We ran r2SCAN meta-GGA on Li3BaMg in I4mm and found that its density is 1.92 g/cm³, its energy above competing phases is 67 meV/atom, its cohesive energy is 1.66 eV/atom and its states at Fermi level is 0.70 per eV per atom.
We ran r2SCAN meta-GGA on Na4Al3Si3O12(O2) in P1 and found that its density is 2.35 g/cm³, its energy above competing phases is 46 meV/atom and its cohesive energy is 5.55 eV/atom.
When gallium niobate in C2/m is calculated with DFT (PBE), the density is 4.89 g/cm³, the energy above competing phases is -8 meV/atom and the cohesive energy is 6.01 eV/atom.
We ran r2SCAN meta-GGA on Ca2NI in P6_3/mmc and found that its density is 4.03 g/cm³, its energy above competing phases is -69 meV/atom and its cohesive energy is 3.93 eV/atom.
We ran DFT (PBE) on Nd2RuOs3B4 in C2 and found that its density is 10.99 g/cm³, its energy above competing phases is -3 meV/atom and its states at Fermi level is 0.39 per eV per atom.
We ran r2SCAN+rVV10 on CaRh2B2 in Fddd and found that its density is 6.23 g/cm³, its energy above competing phases is -30 meV/atom, its cohesive energy is 5.97 eV/atom and its states at Fermi level is 0.16 per eV per atom.
We ran r2SCAN+D3 on BeCH4Cl2 in Ama2 and found that its density is 1.42 g/cm³ and its energy above competing phases is 10 meV/atom.
When YHF in R-3m is calculated with r2SCAN+rVV10, the density is 4.85 g/cm³, the energy above competing phases is 64 meV/atom, the cohesive energy is 4.89 eV/atom and the states at Fermi level is 0.16 per eV per atom.
When BaSrGa4H4 in P-3m1 is calculated with r2SCAN meta-GGA, the density is 5.09 g/cm³, the energy above competing phases is 2 meV/atom, the cohesive energy is 2.99 eV/atom and the states at Fermi level is 0.04 per eV per atom.
When Y3NCl6 in P-1 is calculated with r2SCAN+rVV10, the density is 3.44 g/cm³, the energy above competing phases is 27 meV/atom and the cohesive energy is 5.14 eV/atom.
When Li4MgS3 in P-43m is calculated with r2SCAN+rVV10, the density is 1.63 g/cm³, the energy above competing phases is 409 meV/atom and the cohesive energy is 3.34 eV/atom.
We ran r2SCAN meta-GGA on OsSn4As4 in P1 and found that its density is 7.33 g/cm³ and its cohesive energy is 3.71 eV/atom.
When LuCrF5 in P-1 is calculated with r2SCAN+U+rVV10, the density is 4.99 g/cm³ and the energy above competing phases is 116 meV/atom.
When MgZr2N3 in C2/c is calculated with r2SCAN meta-GGA, the density is 5.94 g/cm³, the energy above competing phases is 16 meV/atom, the cohesive energy is 6.30 eV/atom and the states at Fermi level is 0.22 per eV per atom.
We ran DFT (PBE) on wurtzite FeN in P63mc and found that its density is 6.11 g/cm³, its energy above competing phases is 114 meV/atom, its cohesive energy is 5.11 eV/atom and its states at Fermi level is 0.59 per eV per atom.
We ran r2SCAN+rVV10 on RhSeCl in P6_3mc and found that its density is 5.78 g/cm³, its energy above competing phases is -52 meV/atom and its cohesive energy is 4.04 eV/atom.
We ran r2SCAN meta-GGA on CoRh8 in I4/mmm and found that its density is 12.07 g/cm³, its cohesive energy is 5.33 eV/atom and its states at Fermi level is 1.26 per eV per atom.
When rock-salt europium(II) selenide is calculated with r2SCAN+rVV10, the density is 6.83 g/cm³, the energy above competing phases is -529 meV/atom, the cohesive energy is 4.90 eV/atom and the states at Fermi level is 0.28 per eV per atom. Measurements on EuSe (Fm-3m) find a density of 6.45 g/cm³ (halite) and a cohesive energy of 861.8 kJ/mol (atomisation enthalpy at 298.15 K, weighted average of three measurements, Knudsen effusion mass spectrometry).
When Cs2Cr3P3 in Amm2 is calculated with r2SCAN+rVV10, the density is 4.29 g/cm³, the cohesive energy is 3.42 eV/atom and the states at Fermi level is 0.222 per eV per atom.
We ran r2SCAN meta-GGA on CeRh4B4 in P42/nmc and found that its density is 9.30 g/cm³, its energy above competing phases is 48 meV/atom, its cohesive energy is 6.21 eV/atom and its states at Fermi level is 0.51 per eV per atom.
We ran r2SCAN+rVV10 on TiCl3 in C2/m and found that its density is 2.70 g/cm³, its energy above competing phases is -82 meV/atom and its cohesive energy is 4.20 eV/atom. In the lab, TiCl3 (hexagonal) shows a density of 2.64 g/cm³ (298 K). In the lab, TiCl3 (phase not stated) shows a cohesive energy of 3.93 eV per atom (heats of formation).
When SrHgZn in P6_3/mmc is calculated with r2SCAN meta-GGA, the density is 7.33 g/cm³, the energy above competing phases is 23 meV/atom, the cohesive energy is 1.67 eV/atom and the states at Fermi level is 0.60 per eV per atom.
When sodium metaphosphate in C2/c is calculated with r2SCAN meta-GGA, the density is 2.86 g/cm³, the energy above competing phases is 17 meV/atom and the cohesive energy is 4.99 eV/atom. In experiments on NaPO3 (amorphous), the density is 2.48 g/cm³.
We ran r2SCAN meta-GGA on LiCoS2 in I-42d and found that its density is 2.89 g/cm³, its energy above competing phases is 164 meV/atom, its cohesive energy is 3.78 eV/atom and its states at Fermi level is 0.70 per eV per atom.